First-principles data

When Cd7ZnSe8 (space group P3m1) is calculated with r²SCAN, the volume of the conventional unit cell is 450.3 Å³ and the number of atoms in the cell is 16.
We ran LAK on rock-salt cesium iodide and found that its volume of the conventional unit cell is 467.0 Å³ and its number of atoms in the cell is 8.
When ZnGa8Al6 (space group P-3) is calculated with r²SCAN, the unit cell volume is 270.5 Å³ and the number of atoms in the cell is 15.
When Pt3Zn3Ga2 (space group Pmm2) is calculated with GGA-PBEsol, the cell volume (Z = 1) is 116.0 Å³.
We ran revPBE on defect chalcopyrite zinc gallium selenide (space group I-4) and found that its conventional cell volume (Z = 2) is 363.9 Å³ and its volume per atom is 25.99 Å³.
When Fe5CoNi4 (space group P4/mmm) is calculated with r²SCAN, the unit cell volume is 112.0 Å³ and the number of atoms in the cell is 10.
We ran vdW-DF3-opt2 on double perovskite barium nickel tungstate and found that its cell volume is 522.4 Å³ and its number of atoms in the cell is 40.
We ran optB86b-vdW on NbCo2B2 (space group Fmmm) and found that its volume of the conventional unit cell (20 atoms) is 192.7 Å³.